beta-LVOP / DFT-HSE06 / calculated electronic band gap 3.4 eV
Ba4N2HI [R-3m] / r2SCAN+rVV10 / ΔE_hull 16 meV atom⁻¹ / crystal binding energy relative to isolated atoms 3.79 eV atom⁻¹ / theoretical density 5.36 g cm⁻³ / heat of formation with spin-orbit effects included -1.004 eV atom⁻¹
SnNb2O6 [R3m] / r2SCAN with spin–orbit coupling / valence-band spin-splitting energy 0.00 meV / conduction-band spin splitting 26 meV
K2Mo3S4 [R-3] / DFT-r2SCAN / theoretical density 4.00 g cm⁻³ / E_compound − E_competing phases 62 meV atom⁻¹ / crystal binding energy relative to isolated atoms 4.34 eV atom⁻¹
MgInGaTe4 [I-4], electrons / HSE06 with spin–orbit coupling / Seebeck coefficient α for a doping density of 1e+18/cm³ at 300 K -459 uV/K / Seebeck coefficient α for a doping density of 1e+19/cm³ at 300 K -269 uV/K / Seebeck coefficient α for a doping density of 1e+20/cm³ at 300 K -125 uV/K / Seebeck coefficient α for a doping density of 1e+21/cm³ at 300 K -51 uV/K
MnNi [Cmmm] / DFT-PBEsol (remark: doubtful) / density of states within about 0.2 eV of the Fermi energy 0.760 states/eV per atom / spin polarization ratio near the Fermi energy 16.44 % / largest atomic spin magnetic moment 2.913 Bohr magnetons
Sc16IrGa6Al9 [Fm-3m] / DFT-r2SCAN / cell volume per atom 19 A^3/atom
(Gd0.875Bi0.125)2Sn2O7 [Fd-3m], disordered solid solution / DFT-r2SCAN / enthalpy of mixing -1.0 meV atom⁻¹ / Ω (regular solution model) -0.052 eV per shared site / spin magnetisation per atom 0.00 Bohr magnetons per atom / theoretical density 7.77 g cm⁻³ / excess volume over the linear Vegard interpolation between end members 0.0 %
C6H18N2O6S2Zn [C2/c] / r2SCAN+rVV10 / band gap pressure coefficient 65.8 meV/GPa / calculated volumetric deformation potential of the energy gap -1.08 eV / calculated rate of change of the minimum vertical gap with the natural logarithm of volume -1.03 eV / K 16.4 GPa
LiCaBr3 [P2_1/m] / r2SCAN+rVV10 / ΔE_hull 15 meV atom⁻¹ / crystal binding energy relative to isolated atoms 3.71 eV atom⁻¹ / theoretical density 3.29 g cm⁻³
AlGe4 [Pmma] / DFT-r2SCAN / magnetic moment 0.0 Bohr magnetons per atom
cubic SiGe(110) with a bct In(110) overlayer, fit 2 / r2SCAN+rVV10 (remark: this method failed a lab check: work of separation) / work of separation 1.47 J m-2
Nb5Ru6Pt [Immm] / DFT-r2SCAN / C44 87.8 GPa / C55 111 GPa / C66 75.0 GPa
SmTbY2N4 [P2/m] / DFT-r2SCAN (remark: 4f levels left out) / ΔE_hull 7 meV atom⁻¹ / theoretical density 7.46 g cm⁻³
NaIrIn5 [P4/mmm] / DFT-r2SCAN / absorptive part ε2 of the interband dielectric function averaged from 800 to 2500 nm 37
ordered Sn0.5Ge0.5Se2 [I-4] / DFT-r2SCAN (remark: without LO-TO splitting) / top zone-centre optical mode 282 cm⁻¹
β-(In0.125Ga0.875)2O3/β-Ga2O3 grown on β-Ga2O3(−201) / a dielectric-dependent hybrid with spin–orbit coupling (remark: this method failed a lab check: barrier for holes) / valence band lineup (β-(In0.125Ga0.875)2O3 measured from β-Ga2O3) 0.145 eV
CuTaNbS4 [P3m1] / r2SCAN+rVV10 / monolayer thickness excluding van der Waals radii 9.62 Å / layer strain upon isolation from the bulk 0.0 % / layer-to-layer distance in the crystal 12.67 Å / closest interlayer contact distance 3.61 Å
PtGeTe [P2_13] / DFT-r2SCAN / hole Fröhlich coupling constant 0.087 / hole polaron binding energy 2.1 meV / hole effective mass including the polaron correction 0.21 m_0 / average energy of the polar longitudinal-optic modes 24 meV
MgIn2Ge [P4/mmm] / DFT-r2SCAN / magnitude of e²qQ/h at the In site 61.4 MHz / highest ν_NQR(In) 10.2 MHz / electric field gradient Vzz at Ge 6.70 ×10²¹ V/m² / asymmetry parameter of the electric field gradient at Ge 0.00 / magnitude of e²qQ/h at the Ge site 31.7 MHz / highest ν_NQR(Ge) 5.29 MHz
Lu2Co12P7 [P-6] / DFT-r2SCAN / μ_0M_s 0.30 T / P(EF) 26 % [experimental value: saturation moment per atom = 0.19 μB]
Tl2PbPo2 [R-3m] / r2SCAN+rVV10 / average volume of thallium atoms by Bader partitioning 31.5 Å³ / average volume of lead atoms by Bader partitioning 29.6 Å³ / average volume of polonium atoms by Bader partitioning 43.3 Å³
Pd in Pt at 650 K / DFT-r2SCAN / grain-boundary segregation free energy ΔG_seg -0.023 eV / lowest site segregation energy ΔE_seg -0.053 eV / solute relaxation volume -0.528 Å³
PbGaO(BO3) [Pnma] / DFT-r2SCAN / energy offset between the first and second valence bands 0.25 eV